Computed values

At the r2SCAN with HSE06 band edges level, the point defect V_{Sn} in foordite (SnNb2O6) (growth conditions giving the lowest defect formation energy) shows a defect formation energy of the +2 charge state for EF at the valence band edge of 3.88 eV, a defect formation energy of the 0 charge state for EF at the valence band edge of 3.11 eV and a defect formation energy of the -2 charge state for EF at the valence band edge of 3.80 eV. According to r2SCAN+rVV10 with HSE06 band edges, the point defect Vac_{O} in AgVO3·H2O (space group #62) (4c site (0.45, 0.25, 0.84), most favorable growth conditions for this defect) has a defect formation energy of the +2 charge state for EF at the valence band edge of -1.02 eV, a defect formation energy of the +1 charge state for EF at the valence band edge of 0.35 eV, a defect formation energy of the 0 charge state for EF at the valence band edge of 2.10 eV, a defect formation energy of the -1 charge state for EF at the valence band edge of 4.15 eV and a defect formation energy of the -2 charge state for EF at the valence band edge of 7.22 eV. According to r2SCAN+rVV10 with HSE06 band edges, the point defect V_{Se} in Ba2SiSe4 (space group #11) (4f site at (0.01, 0.51, 0.28), at the chemical potential limit giving the lowest defect formation energy) (remark: further charges may be stable) has a defect formation energy of the +2 charge state for EF at the valence band edge of -0.60 eV, a defect formation energy of the +1 charge state for EF at the valence band edge of 0.26 eV and a defect formation energy of the 0 charge state for EF at the valence band edge of 1.30 eV. According to r2SCAN+rVV10 with HSE06 band edges, the point defect Cu_{i} in alpha-MoO3 (in equilibrium with the competing phases the host would decompose into) (remark: further charges may be stable) has a defect formation energy of the +3 charge state for EF at the valence band edge of -3.15 eV, a defect formation energy of the +2 charge state for EF at the valence band edge of -2.70 eV, a defect formation energy of the +1 charge state for EF at the valence band edge of -0.84 eV and a defect formation energy of the 0 charge state for EF at the valence band edge of 2.32 eV. According to r2SCAN with HSE06 band edges, the point defect F_{S} in KHfS2F (space group #11) (lattice site 2e (0.66, 0.25, 0.37), growth environment where the defect forms most readily) (remark: further charges may be stable) has a defect formation energy of the +1 charge state for EF at the valence band edge of -1.81 eV. According to r2SCAN+rVV10 with HSE06 band edges, Mg vacancy in Mg2TeSe (space group I-42d) (in the growth that favours it most) has a defect formation energy of the +3 charge state for EF at the valence band edge of 1.52 eV, a defect formation energy of the +2 charge state for EF at the valence band edge of 1.23 eV, a defect formation energy of the +1 charge state for EF at the valence band edge of 2.08 eV, a defect formation energy of the 0 charge state for EF at the valence band edge of 2.67 eV, a defect formation energy of the -1 charge state for EF at the valence band edge of 3.44 eV and a defect formation energy of the -2 charge state for EF at the valence band edge of 5.38 eV. According to r2SCAN with HSE06 band edges, C vacancy in rhombohedral B4C (space group R-3m) (site 3a at 0 0 0, in the growth that favours it most) has a defect formation energy of the 0 charge state for EF at the valence band edge of 0.12 eV, a defect formation energy of the -1 charge state for EF at the valence band edge of 1.70 eV and a defect formation energy of the -2 charge state for EF at the valence band edge of 4.28 eV. According to r2SCAN with HSE06 band edges, Mg on Al's site in Cu2Al2Se3S (space group C2) (in the growth that favours it most) has a defect formation energy of the 0 charge state for EF at the valence band edge of 1.04 eV and a defect formation energy of the -1 charge state for EF at the valence band edge of 1.17 eV. According to r2SCAN with HSE06 band edges, Y vacancy in YSc3Se6 (space group P21/m) (in the growth that favours it most) has a defect formation energy of the +1 charge state for EF at the valence band edge of 1.50 eV, a defect formation energy of the 0 charge state for EF at the valence band edge of 1.45 eV, a defect formation energy of the -1 charge state for EF at the valence band edge of 1.48 eV, a defect formation energy of the -2 charge state for EF at the valence band edge of 2.05 eV and a defect formation energy of the -3 charge state for EF at the valence band edge of 2.30 eV. At the r2SCAN with HSE06 band edges level, the point defect V_{Zn} in kesterite Cu2ZnSnS4 (growth conditions giving the lowest defect formation energy) (remark: further charges may be stable) shows a defect formation energy of the 0 charge state for EF at the valence band edge of 2.15 eV, a defect formation energy of the -1 charge state for EF at the valence band edge of 2.27 eV and a defect formation energy of the -2 charge state for EF at the valence band edge of 2.63 eV. According to r2SCAN with HSE06 band edges, the point defect Bi_{i} in Bi2MgO4 (space group #12) (growth conditions giving the lowest defect formation energy) has a defect formation energy of the +3 charge state for EF at the valence band edge of -3.13 eV, a defect formation energy of the +1 charge state for EF at the valence band edge of 2.24 eV, a defect formation energy of the 0 charge state for EF at the valence band edge of 4.62 eV, a defect formation energy of the -1 charge state for EF at the valence band edge of 6.90 eV and a defect formation energy of the -2 charge state for EF at the valence band edge of 10.57 eV. According to r2SCAN+rVV10 with HSE06 band edges, the point defect F_{S} in CdAl4Sb4S (space group #160) (growth conditions giving the lowest defect formation energy) has a defect formation energy of the +1 charge state for EF at the valence band edge of 1.16 eV, a defect formation energy of the 0 charge state for EF at the valence band edge of 2.31 eV, a defect formation energy of the -1 charge state for EF at the valence band edge of 2.74 eV, a defect formation energy of the -2 charge state for EF at the valence band edge of 4.26 eV and a defect formation energy of the -3 charge state for EF at the valence band edge of 6.01 eV. According to r2SCAN with HSE06 band edges, Zr on Bi's site in monazite-type BiPO4 (space group P21/c) (in the growth that favours it most) (remark: further charges may be stable) has a defect formation energy of the +1 charge state for EF at the valence band edge of -2.28 eV. According to r2SCAN with HSE06 band edges, the point defect V_{Mg} in ordered Mg0.25Zn0.75O (space group #31) (growth conditions giving the lowest defect formation energy) (remark: further charges may be stable) has a defect formation energy of the +3 charge state for EF at the valence band edge of 3.83 eV, a defect formation energy of the +2 charge state for EF at the valence band edge of 3.31 eV, a defect formation energy of the +1 charge state for EF at the valence band edge of 4.02 eV, a defect formation energy of the 0 charge state for EF at the valence band edge of 5.16 eV, a defect formation energy of the -1 charge state for EF at the valence band edge of 5.30 eV and a defect formation energy of the -2 charge state for EF at the valence band edge of 7.15 eV. According to r2SCAN with HSE06 band edges, the point defect Cu_{Si} in wurtzite-stannite Cu2CdSiS4 (growth conditions giving the lowest defect formation energy) has a defect formation energy of the -3 charge state for EF at the valence band edge of 6.27 eV. According to r2SCAN with HSE06 band edges, Zn on Sc's site in Sc2(CN2)3 (space group R-3c) (in equilibrium with the phases into which the crystal would decompose) (remark: further charges may be stable) has a defect formation energy of the 0 charge state for EF at the valence band edge of 2.54 eV and a defect formation energy of the -1 charge state for EF at the valence band edge of 3.56 eV.